Compound, Space group, Method, Cell volume V (Z = 2) [Å³]
CeZnMoO6, "P21212, no. 18", DFT-HSE06, 232.4